formula	symmetry	method	remark	heat of formation [eV per atom]
Ni2Co2ScMg	Imm2, No. 44	DFT-LDA	doubtful: it includes the strain energy of another functional's geometry	-0.3